Simulation summary

Formula & Space group & Functional & Result \\
\hline
orthorhombic Cd3HgSSe3 & Amm2 & HSE06 hybrid DFT & cell volume V 451.3 Å³; number of formula units Z 2 \\
RbCo2Se2 & I4/mmm & DFT (PBEsol) & unit cell volume (10 atoms) 197.8 Å³ \\
cubic ScP & Pm-3m & WC & cell volume 33.98 Å³; number of atoms in the cell 2 \\
tetragonal Lu3Co2Zn & P4/mmm & BEEF-vdW & volume of the conventional unit cell 114.2 Å³; number of formula units Z 1; volume per atom 19.04 Å³ \\
tetragonal Ca2Cu6P5 & I4/mmm & r2SCAN meta-GGA & unit cell volume 389.0 Å³; number of formula units Z 2 \\
rhombohedral RbNa2SbF6 & R3 & r2SCAN meta-GGA & cell volume (hexagonal axes) 479.4 Å³; number of formula units Z 3 \\
monoclinic CoFe8Ni3 & P2/m & DFT (PBEsol) & volume of the unit cell (12 atoms) 132.7 Å³; volume per atom 11.06 Å³ \\
ZrSi2-type HfGe2 & - & r2SCAN meta-GGA & unit-cell volume (Z = 4) 213.2 Å³ \\
CaMg28HgCr2O32 & Fmmm & HSE06 hybrid DFT & volume of the unit cell (256 atoms) 2496 Å³; volume per atom 9.750 Å³ \\
β-TeO3 & - & DFT (PBEsol) & unit cell volume (hexagonal axes, Z = 6) 280.5 Å³ \\
tetragonal Y2Cu4GeSi3 & P-4m2 & r2SCAN meta-GGA & unit-cell volume (10 atoms) 159.3 Å³ \\
NiPO4 & Cmcm & r2SCAN+U & unit cell volume 252.7 Å³; number of formula units Z 4 \\
rhombohedral ordered ZnSe0.8S0.2 & R3m & optB86b-vdW & unit cell volume (hexagonal axes) 670.5 Å³; number of atoms in the cell 30 \\
orthorhombic CsZnAlF6 & Pnma & r2SCAN meta-GGA & cell volume 514.1 Å³; number of atoms in the cell 36 \\
trigonal MgZnSe2 & P3m1 & DFT-LDA & conventional cell volume 96.65 Å³; number of formula units Z 1 \\
tetragonal Mg2LaPd2 & I4/mmm & r2SCAN meta-GGA & unit cell volume 214.9 Å³; number of atoms in the cell 10; volume per atom 21.49 Å³ \\
trigonal W3SnSSe7 & P3m1 & PBE+D3(BJ) & volume of the unit cell 246.9 Å³; number of formula units Z 1; volume per atom 20.57 Å³ \\
Ba2CPNIBr & Pm & r2SCAN meta-GGA & unit-cell volume 458.4 Å³; number of atoms in the cell 14 \\
tetragonal Zn2PtO4 & P4122 & r2SCAN meta-GGA & cell volume 311.6 Å³; number of formula units Z 4; volume per atom 11.13 Å³ \\
Sr2ZnIn3 & Pmm2 & r2SCAN meta-GGA & volume of the conventional unit cell (6 atoms) 174.4 Å³ \\
monoclinic Y2MnBBi & P2 & r2SCAN+rVV10 & volume of the unit cell 861.2 Å³; number of formula units Z 8 \\
triclinic Na2Ba2UO2S4 & P-1 & r2SCAN meta-GGA & unit cell volume (Z = 1) 257.6 Å³ \\
rhombohedral GeBr3 & R-3 & rev-vdW-DF2 & unit cell volume (hexagonal axes, 24 atoms) 840.4 Å³; volume per atom 35.02 Å³ \\
orthorhombic Ni3AgAl4 & Cmmm & DFT (PBEsol) & unit cell volume (16 atoms) 203.5 Å³ \\